First-principles data

Crystal	Space group	System	Theory	Result
bixbyite In2O3	Ia-3	W on In's site, site 24d at 0.28 0 0.25	DD-RSH-CAM	300 K emission peak width (FWHM) for capture of a VBM hole by the +2 charge state 0.71 eV
MoFe4	No. 69	-	PET-OMat-S (machine-learned potential)	volume 12.3 A^3/atom
BaMg2Cl6	No. 162	-	r2SCAN	elastic shear modulus 13 GPa; tensile modulus 35 GPa
Ba2Rh3IrSn4	No. 115	193Ir Mössbauer spectrum	r2SCAN	Ir isomer shift relative to Ir metal -0.43 mm/s
MnSbSe4	No. 10	-	r²SCAN+rVV10	root-mean-square displacement of Mn along one axis at 298 K 0.100 angstrom; root-mean-square displacement of Sb along one axis at 298 K 0.106 angstrom; root-mean-square displacement of Se along one axis at 298 K 0.108 angstrom
Sr3Ag2In9	Immm	-	r2SCAN	electric field gradient Vzz at Ag -1.07 ×10²¹ V/m²; (Vxx − Vyy)/Vzz at the Ag site 0.42
MnFe2Co3	No. 123	-	PBEsol+DMFT	largest long-lived d-shell local moment in the paramagnetic state 3.237 μB; maximum instantaneous local moment of a d shell 3.468 μB
Sr(N3)F	P21/m	-	r2SCAN	electric field gradient Vzz at Sr 6.90 ×10²¹ V/m²; (Vxx − Vyy)/Vzz at the Sr site 0.42; Sr NQCC (absolute value) 50.9 MHz; highest NQR transition frequency for Sr 8.37 MHz; electric field gradient Vzz at F -0.70 ×10²¹ V/m²; (Vxx − Vyy)/Vzz at the F site 0.13